Calculated properties

hexagonal Zr3Pb [P6_3/mmc] was studied in r2SCAN+rVV10, where its energy of formation equals -0.25 eV per atom.
Within vdW-DF-C09, RbLuO2 [P63/mmc] (remark: doubtful: it includes the strain energy of another functional's geometry) is found to have an energy of formation of -3.04 eV per atom.
trigonal Cs3LuSb2O6 [P-3m1] was studied in DFT-r2SCAN, where its energy of formation equals -2.11 eV per atom.
orthorhombic Mg8Au2Al [Imm2] was studied in DFT-r2SCAN, where its energy of formation equals -0.28 eV per atom.
orthorhombic CrPd2Cu [Fmmm] was studied in DFT-r2SCAN, where its energy of formation equals -0.14 eV per atom.
Within DFT-r2SCAN, triclinic Rb2Sb2STe2Se [P1] is found to have an energy of formation of -0.71 eV per atom.
tetragonal KNa2NiO2 [I4/mmm] was studied in DFT-r2SCAN, where its energy of formation equals -1.22 eV per atom.
K4AgCl6 [P4/mnc] was studied in r2SCAN+rVV10, where its energy of formation equals -1.83 eV per atom.